formula	symmetry	system	functional	remark	result
C6H14Cl2MnN2O4	P21	-	HSE	-	calculated minimum direct band gap 5.13 eV
Y2PdZn2	C2/m	-	r²SCAN	-	C46 10.4 GPa
monoclinic Cu₂Mn₃O₈	C2/m, no. 12	-	r2SCAN+U	-	DOS effective mass md* of the conduction band 5.5 m0; NC (300 K) 3.2e+20 per cm³; energy of the next same-spin conduction band above the lowest conduction band 0.09 eV; effective hole mass 8.9 m0; hole DOS effective mass 8.3 m0; VB effective density of states at 300 K 6e+20 per cm³
orthorhombic strontium trisulfide	Aea2, no. 41	chlorine-for-sulfur substitution, site 8b, x/a = 0.14, y/b = 0.17, z/c = 0.64	r2SCAN+rVV10 with HSE06 band edges	further charges may be stable	charge-state transition level (0/-1) referenced to the VBM 0.27 eV; charge-state transition level (0/-1) under the CBM 1.75 eV
TiFeB3	Cmcm	-	r²SCAN	-	smallest boron–boron separation d_min 1.74 Å; minimum iron–boron bond distance d_min 2.12 Å; minimum titanium–boron bond distance d_min 2.34 Å
SrZr2ON2	P-3m1	-	r²SCAN	-	ρ 6.35 g/cm3; energy relative to competing phases 350 meV per atom; atomization energy per atom 6.21 eV/atom; density of states at the Fermi level 0.22 per eV per atom
monoclinic CdZn₂S₃	Cc, no. 9	-	BEEF-vdW	-	calculated Eg^dir 1.638 eV
amorphous aluminum lanthanum yttrium oxide (Al₀.₆₄La₀.₁₈Y₀.₁₈O₁.₅)	-	-	r2SCAN+rVV10	a learned potential made the glass; this method failed its lab check; its conductivities tend to be low	κAF at 100 K 0.419 W/mK; κAF at 150 K 0.608 W/mK; κAF at 200 K 0.748 W/mK; κAF at 250 K 0.850 W/mK; κAF at 400 K 1.02 W/mK; κAF at 500 K 1.07 W/mK
SrLuFe2O5	P4/mmm	-	WC	doubtful: it includes the strain energy of another functional's geometry	enthalpy of formation -2.20 eV/atom
amorphous Si54Mg30Al16 oxide	-	-	a learned potential	-	mass density 2.525 g/cm3; total atomic number density 75.612 atoms/nm³; mean cation coordination number 4.251
tetragonal BaTi₂Ir₂	I4/mmm, no. 139	-	PBEsol+DMFT	-	largest long-lived d-shell local moment in the paramagnetic state 0.171 μB; largest instantaneous d-shell magnetic moment 1.595 μB; mass enhancement m*/m 1.136
orthorhombic Y₂Se₂S	Cmcm, no. 63	-	r2SCAN with spin–orbit coupling	The undoped crystal's own electrons and holes change the coefficient by 10 μV/K or more up to 10¹⁸ per cm³ at 900 K, and the second set's often at heavier doping and lower temperature too. Those values hang on the gap, and on giving electrons and holes the same relaxation time. r2SCAN usually makes a gap too narrow. HSE06 gives these bands a gap of 1.27 eV	600 K conductivity-to-relaxation-time ratio (undoped) 0.00064 ×10¹⁸ per Ω m s; 900 K conductivity-to-relaxation-time ratio (undoped) 0.020 ×10¹⁸ per Ω m s